Calculated properties

Crystal; Symmetry; System; Theory; Remark; Result
In6S7 (hexaindium heptasulfide); P21/m, monoclinic; hole carriers; r2SCAN+SOC; The undoped crystal's own electrons and holes change the coefficient by 10 μV/K or more up to 10¹⁸ per cm³ at 600 K and up to 10¹⁹ at 900 K, and the second set's often at heavier doping and lower temperature too. Those values, of which some even have their sign reversed, hang on the gap, and on giving electrons and holes the same relaxation time. r2SCAN usually makes a gap too narrow. HSE06 gives these bands a gap of 0.81 eV; "largest ratio of power factor to scattering time at room temperature 3.0 ×10¹⁰ W/(m K² s); largest ratio of power factor to scattering time at 600 K 7.0 ×10¹⁰ W/(m K² s); largest ratio of power factor to scattering time at 900 K 9.9 ×10¹⁰ W/(m K² s)"
BaSr3O4; Cmmm, orthorhombic; hole carriers; HSE06+SOC; -; "largest ratio of power factor to scattering time at room temperature 27 ×10¹⁰ W/(m K² s); largest ratio of power factor to scattering time at 600 K 66 ×10¹⁰ W/(m K² s); largest ratio of power factor to scattering time at 900 K 87 ×10¹⁰ W/(m K² s)"
LaAgOS (lanthanum silver oxysulfide); P4/nmm, tetragonal; hole carriers; HSE06+SOC; -; "largest ratio of power factor to scattering time at room temperature 9.5 ×10¹⁰ W/(m K² s); largest ratio of power factor to scattering time at 600 K 23 ×10¹⁰ W/(m K² s); largest ratio of power factor to scattering time at 900 K 35 ×10¹⁰ W/(m K² s)"
CaHAsO4·2H2O; Cc, monoclinic; hole carriers; r2SCAN+SOC; The holes are so heavy that they may hop rather than move in bands, which the calculation assumes; "largest ratio of power factor to scattering time at room temperature 6.6 ×10¹⁰ W/(m K² s); largest ratio of power factor to scattering time at 600 K 7.2 ×10¹⁰ W/(m K² s); largest ratio of power factor to scattering time at 900 K 7.0 ×10¹⁰ W/(m K² s)"
Li2B2Se5; C2/c, monoclinic; CB electrons; r2SCAN+SOC; -; "largest ratio of power factor to scattering time at room temperature 4.5 ×10¹⁰ W/(m K² s); largest ratio of power factor to scattering time at 600 K 11 ×10¹⁰ W/(m K² s); largest ratio of power factor to scattering time at 900 K 15 ×10¹⁰ W/(m K² s)"
Cu2Al2Te3S; C2, monoclinic; hole carriers; r2SCAN+SOC; -; maximum PF/τ at room temperature with a Seebeck coefficient of at least 100 μV/K in magnitude 4.1 ×10¹⁰ W/(m K² s)
AgIn2AsTe2; I-4m2; holes; r2SCAN+SOC; The undoped crystal's own electrons and holes change the coefficient by 10 μV/K or more up to 10¹⁹ per cm³ at 300 K, up to 10¹⁹ at 600 K and up to 10²⁰ at 900 K, and the second set's often at heavier doping and lower temperature too. Those values, of which some even have their sign reversed, hang on the gap, and on giving electrons and holes the same relaxation time. r2SCAN usually makes a gap too narrow. HSE06 gives these bands a gap of 0.34 eV; "maximum PF/τ at room temperature with a Seebeck coefficient of at least 100 μV/K in magnitude 6.0 ×10¹⁰ W/(m K² s); maximum PF/τ at 600 K with a Seebeck coefficient of at least 100 μV/K in magnitude 29 ×10¹⁰ W/(m K² s)"
SnNbF7; P21/m, monoclinic; hole carriers; HSE06+SOC; -; "largest ratio of power factor to scattering time at room temperature 16 ×10¹⁰ W/(m K² s); largest ratio of power factor to scattering time at 600 K 25 ×10¹⁰ W/(m K² s); largest ratio of power factor to scattering time at 900 K 28 ×10¹⁰ W/(m K² s)"